Calculated properties

compound & space group & theory & result \\
\hline
Mg₃Pd₂Sn & Cmmm & r2SCAN meta-GGA & Pd 4d electron count per atom (filled states) 9.6; DOS-weighted average of E − EF over occupied Pd 4d states -3.18 eV; Sn 5s electron count per atom (filled states) 1.6; DOS-weighted average of E − EF over occupied Sn 5s states -7.83 eV; Sn 5p electron count per atom (filled states) 3.7; DOS-weighted average of E − EF over occupied Sn 5p states -3.20 eV \\
Au₃BiSb & P-1 & r2SCAN meta-GGA & Au 5d electron count per atom (filled states) 9.7; DOS-weighted average of E − EF over occupied Au 5d states -4.60 eV; Bi 6s electron count per atom (filled states) 1.9; DOS-weighted average of E − EF over occupied Bi 6s states -11.16 eV; Bi 6p electron count per atom (filled states) 3.1; DOS-weighted average of E − EF over occupied Bi 6p states -3.69 eV \\
Ag₃Zn₁₃ & Amm2 & r2SCAN meta-GGA & Ag 4d electron count per atom (filled states) 9.9; DOS-weighted average of E − EF over occupied Ag 4d states -5.68 eV; Zn 3d electron count per atom (filled states) 10; DOS-weighted average of E − EF over occupied Zn 3d states -7.96 eV \\
RbOsIrP2 & I-4m2 & r2SCAN meta-GGA & P 3p electron count per atom (filled states) 3.6; DOS-weighted average of E − EF over occupied P 3p states -4.45 eV \\
MgPd₅Al₆ & Cmmm & r2SCAN meta-GGA & Pd 4d electron count per atom (filled states) 9.4; DOS-weighted average of E − EF over occupied Pd 4d states -4.22 eV; Al 3p electron count per atom (filled states) 2.3; DOS-weighted average of E − EF over occupied Al 3p states -4.20 eV \\
Na₂AuNpO₆ & C2/m & r2SCAN meta-GGA & O 2p electron count per atom (filled states) 4.6; oxygen 2p band centre (filled states only, valence band top at zero) -2.62 eV \\
AgBi₂NpO₈ & P-1 & r2SCAN meta-GGA & Ag 4d electron count per atom (filled states) 9.1; silver 4d band centre (filled states only, valence band top at zero) -4.37 eV; Bi 6s electron count per atom (filled states) 1.7; bismuth 6s band centre (filled states only, valence band top at zero) -8.21 eV; Bi 6p electron count per atom (filled states) 1.2; bismuth 6p band centre (filled states only, valence band top at zero) -3.84 eV \\
Bi₁₇W₃O₃₄ & P1 & r²SCAN+U & O 2p electron count per atom (filled states) 5.0; oxygen 2p band centre (filled states only, valence band top at zero) -4.18 eV \\
CaMg4Ag2 & Cmmm & r2SCAN meta-GGA & Ag 4d electron count per atom (filled states) 9.9; DOS-weighted average of E − EF over occupied Ag 4d states -5.22 eV \\
Sn₄BiSbTe₂ & P2/m & r²SCAN+rVV10 & Sn 5s electron count per atom (filled states) 1.7; DOS-weighted average of E − EF over occupied Sn 5s states -6.57 eV; Sn 5p electron count per atom (filled states) 2.2; Bi 6s electron count per atom (filled states) 1.7; DOS-weighted average of E − EF over occupied Bi 6s states -10.88 eV; Bi 6p electron count per atom (filled states) 3.3 \\
Np₂O₂BrCl & P4mm & r²SCAN+U & Np 6d electron count per atom (filled states) 1.2; neptunium 6d band centre (filled states only, valence band top at zero) -4.95 eV; Np 5f electron count per atom (filled states) 4.2; neptunium 5f band centre (filled states only, valence band top at zero) -0.64 eV; O 2p electron count per atom (filled states) 4.7; oxygen 2p band centre (filled states only, valence band top at zero) -4.40 eV \\
fcc thallium & - & r2SCAN meta-GGA & Tl 6s electron count per atom (filled states) 1.5; DOS-weighted average of E − EF over occupied Tl 6s states -5.64 eV; Tl 6p electron count per atom (filled states) 1.5; DOS-weighted average of E − EF over occupied Tl 6p states -3.12 eV \\